Q: What does r2SCAN+rVV10 give for Ga4BiAs3 (Amm2, no. 38) (T/K = 600)?
A: The cubic force at classical thermal amplitudes (% of harmonic) is 24, the percentage contribution of four-phonon processes to the scattering of heat-carrying phonons is 22 and the percent of lattice heat conduction due to interband phonon tunneling is 2.

Task: estimate the r2SCAN meta-GGA result for BiCdS2Cl (Pnma, no. 62) (T/K = 300).
Answer: cubic force at classical thermal amplitudes (% of harmonic) 19, percentage contribution of four-phonon processes to the scattering of heat-carrying phonons 11 and percent of lattice heat conduction due to interband phonon tunneling 20

Q: What does r2SCAN meta-GGA give for BaSnTeO6 (P312, no. 149) (T/K = 600)?
A: The cubic force at classical thermal amplitudes (% of harmonic) is 19, the percentage contribution of four-phonon processes to the scattering of heat-carrying phonons is 12 and the percent of lattice heat conduction due to interband phonon tunneling is 8.

Q: What does r2SCAN+rVV10 give for RbLaSeS (R3m) (at 600 K)?
A: The cubic force at classical thermal amplitudes (% of harmonic) is 29, the percentage contribution of four-phonon processes to the scattering of heat-carrying phonons is 17 and the percent of lattice heat conduction due to interband phonon tunneling is 6.

Task: estimate the r2SCAN+U result for CuCo2(AsO4)2 (P-1) (at 600 K).
Answer: cubic force at classical thermal amplitudes (% of harmonic) 23, percentage contribution of four-phonon processes to the scattering of heat-carrying phonons 14 and percent of lattice heat conduction due to interband phonon tunneling 13

Task: estimate the r2SCAN+rVV10 result for In3TeSe3 (R-3) (at 300 K).
Answer: cubic force at classical thermal amplitudes (% of harmonic) 21, percentage contribution of four-phonon processes to the scattering of heat-carrying phonons 9 and percent of lattice heat conduction due to interband phonon tunneling 9

Task: estimate the r2SCAN+U result for La2CoCrO6 (P21/c) (at 300 K).
Answer: cubic force at classical thermal amplitudes (% of harmonic) 15, percentage contribution of four-phonon processes to the scattering of heat-carrying phonons 8 and percent of lattice heat conduction due to interband phonon tunneling 9

Q: What does r2SCAN meta-GGA give for Ba3HfZr2O9 (P-3m1, no. 164) (T/K = 600)?
A: The cubic force at classical thermal amplitudes (% of harmonic) is 20, the percentage contribution of four-phonon processes to the scattering of heat-carrying phonons is 26 and the percent of lattice heat conduction due to interband phonon tunneling is 30.